Simulation summary

Crystal  Space group  Method  Spin polarisation at Fermi level [%]
trigonal Rh2CrO6  P-31m, no. 162  r2SCAN  100
monoclinic UCe2Ca3N6  C2/m, no. 12  r2SCAN  100
orthorhombic ZnPd5  Cmmm, no. 65  r2SCAN  -13
hexagonal SnMgLa  P63/mmc, no. 194  r2SCAN  -9